[PBE+D3] L12 YPt₃: volume of the unit cell = 67.56 Å³, number of formula units Z = 1
[r2SCAN] ScRhAl (P-62m, no. 189): volume of the unit cell = 152.6 Å³, number of atoms in the cell = 9
[AM05] BaSrBi (Imm2, no. 44): volume of the unit cell = 492.4 Å³, number of formula units Z = 4
[PBEsol] α-PbO2-type SnO₂: volume of the unit cell (Z = 4) = 143.2 Å³, volume per atom = 11.93 Å³
[SevenNet-0 (machine-learned potential)] HfTaCSi (R3m): volume of the unit cell (hexagonal axes, 12 atoms) = 177.8 Å³
[HSE06] MgZn₂Se₃ (Cc, no. 9): volume of the unit cell (Z = 4) = 581.0 Å³, volume per atom = 24.21 Å³
[PET-OMat-S (machine-learned potential)] CoAg (P4/nmm, no. 129): volume of the unit cell (Z = 2) = 57.72 Å³, volume per atom = 14.43 Å³
[r2SCAN] In₃Al₂P₃As₂ (R3m, no. 160): volume of the unit cell (hexagonal axes) = 736.8 Å³, number of formula units Z = 3